DFT results

[r2SCAN+rVV10] SnO₂(101)/Ni(111) interface (remark: this method failed a lab check: a work of adhesion's change between two substrates): work of separation = 2.20 J/m², work of adhesion (at most twice the metal's surface energy) = 2.20 J/m², contact angle = 96.2 degrees
[r2SCAN+rVV10] film of Cu(110) (Fm-3m) on Mg₃BN₃(10-12) (P6₃/mmc) (remark: this method failed a lab check: work of separation): work of separation = 1.58 J/m²